First-principles data

With PBEsol+DMFT, we obtain for a (100) film of Zr2Ni2Sb (thickness: approx. 10 Å, indexing: ordered cell, substitution: Co for outermost Ni) an electronic heat capacity coefficient of 13.190 mJ/(mol K²).

Calculations on the (10-10) surface of AuCoS2 (space group R-3m) (5.7 Å film) with PBEsol+DMFT yield an electronic heat capacity coefficient of 3.580 mJ/(mol K²).

With PBEsol+DMFT, we obtain for Ni2Se3 (space group R-3) an electronic heat capacity coefficient of 9.210 mJ/(mol K²).

Calculations on TiCoAl (space group P-62m) with PBEsol+DMFT yield an electronic heat capacity coefficient of 7.743 mJ/(mol K²).

With PBEsol+DMFT, we obtain for V3Te (space group Pm-3m) an electronic heat capacity coefficient of 12.348 mJ/(mol K²).

Calculations on NiSnSb (space group R-3m) with PBEsol+DMFT yield an electronic heat capacity coefficient of 3.978 mJ/(mol K²).

With PBEsol+DMFT, we obtain for Re2MoTe6 (space group P-6m2) an electronic heat capacity coefficient of 12.825 mJ/(mol K²).

Calculations on In3Au2Co2Sb3 (space group P3m1) with PBEsol+DMFT yield an electronic heat capacity coefficient of 17.31 mJ/(mol K²).

Calculations on TiVN2 (space group P4/mmm) with PBEsol+DMFT yield an electronic heat capacity coefficient of 18.952 mJ/(mol K²).

Calculations on Hf3Mn2Pd (space group P4/mmm) with PBEsol+DMFT yield an electronic heat capacity coefficient of 11.562 mJ/(mol K²).

With PBEsol+DMFT, we obtain for CaPtFeSi2 (space group I-4m2) an electronic heat capacity coefficient of 6.405 mJ/(mol K²).

Calculations on VFeCoGa (space group P4_222) with PBEsol+DMFT yield an electronic heat capacity coefficient of 19.408 mJ/(mol K²).

Calculations on IrRhSn4 (space group P4/mmm) with PBEsol+DMFT yield an electronic heat capacity coefficient of 5.112 mJ/(mol K²).

Calculations on CoPt2Ni (space group C2/m) with PBEsol+DMFT yield an electronic heat capacity coefficient of 77.72 mJ/(mol K²).

Calculations on the (110) surface of IrRhCoAl3 (space group P4mm) (6.2 Å film) with PBEsol+DMFT yield an electronic heat capacity coefficient of 13.590 mJ/(mol K²).

Calculations on TaFeNi2 (space group P4/mmm) with PBEsol+DMFT yield an electronic heat capacity coefficient of 24.440 mJ/(mol K²).

With PBEsol+DMFT, we obtain for La2InNiB2N2 (space group P-4m2) an electronic heat capacity coefficient of 6.656 mJ/(mol K²).

Calculations on Co2Ag2CuNi (space group C2/m) with PBEsol+DMFT yield an electronic heat capacity coefficient of 118.32 mJ/(mol K²).

With PBEsol+DMFT, we obtain for niobium monosulfide (NbS) (space group P-6m2) an electronic heat capacity coefficient of 3.680 mJ/(mol K²).

With PBEsol+DMFT, we obtain for TiAuZn4 (space group P6/mmm) an electronic heat capacity coefficient of 8.964 mJ/(mol K²).

Calculations on Ru2Si (space group Fm-3m) (at p = 4 GPa) with PBEsol+DMFT yield an electronic heat capacity coefficient of 9.243 mJ/(mol K²).

With PBEsol+DMFT, we obtain for Ta2Nb2C3 (space group R3m) an electronic heat capacity coefficient of 5.726 mJ/(mol K²).

With PBEsol+DMFT, we obtain for RuNi8 (space group I4/mmm) an electronic heat capacity coefficient of 86.175 mJ/(mol K²).

With PBEsol+DMFT, we obtain for ZrTiSn (space group P4/nmm) an electronic heat capacity coefficient of 9.684 mJ/(mol K²).